formula & symmetry & system & theory & remark & result & expt. \\
\hline
CsRb5Au2C8N8 & No. 1 & - & DFT-r2SCAN & - & mean clamped-ion dielectric constant 2.530; directionally averaged long-wavelength refractive index 1.591 & - \\
BAl4As4Sb & I-4m2 & - & DFT-r2SCAN & doubtful & mean clamped-ion dielectric constant 9.821; directionally averaged long-wavelength refractive index 3.134 & - \\
ordered Ba0.5Ca0.5O2 & No. 65 & - & DFT-PBEsol & - & mean clamped-ion dielectric constant 3.631; directionally averaged long-wavelength refractive index 1.906 & - \\
LN-type zinc tin trioxide & - & uniaxial strain ε = +4.5% along [1-100] & AK13 & - & mean clamped-ion dielectric constant 4.131; directionally averaged long-wavelength refractive index 2.033 & - \\
GaIn2B2N5 & Cm & - & DFT-PBEsol & doubtful & mean clamped-ion dielectric constant 7.142; directionally averaged long-wavelength refractive index 2.672 & - \\
Ga3ScO6 & No. 148 & - & DFT-r2SCAN & - & mean clamped-ion dielectric constant 4.213; directionally averaged long-wavelength refractive index 2.053; signed birefringence (nε − nω) -0.028 & - \\
aluminum orthoarsenate (AlAsO4) & No. 141 & - & DFT-PBEsol & - & mean clamped-ion dielectric constant 3.852; directionally averaged long-wavelength refractive index 1.963; signed birefringence (nε − nω) 0.219 & AlAsO4 (trigonal, P3121): refractive index 1.596 (at 589.6 nm) \\
K3TaSeTe3 & R3m & - & N12 & - & mean clamped-ion dielectric constant 4.992; directionally averaged long-wavelength refractive index 2.234 & - \\
dipotassium ditelluride (KTe) & No. 55 & - & SOGGA11 & doubtful & mean clamped-ion dielectric constant 7.381; directionally averaged long-wavelength refractive index 2.717 & - \\
magnesium tin nitride (MgSnN2) & No. 122 & - & DFT-PBEsol & doubtful & mean clamped-ion dielectric constant 6.412; directionally averaged long-wavelength refractive index 2.532 & - \\
Be3Zn3Se5Te & No. 156 & - & DFT-PBEsol & doubtful & mean clamped-ion dielectric constant 6.997; directionally averaged long-wavelength refractive index 2.645 & - \\
LaInF6 & Fm-3m & - & r²SCAN+D4 & - & mean clamped-ion dielectric constant 1.960; directionally averaged long-wavelength refractive index 1.400; signed birefringence (nε − nω) 0.000 & - \\